AgSb2SnTe4 (P2/m); r2SCAN+rVV10; shortest Ag–Te distance: 3.00 Å; shortest Sb–Te distance: 3.07 Å; shortest Sn–Te distance: 3.08 Å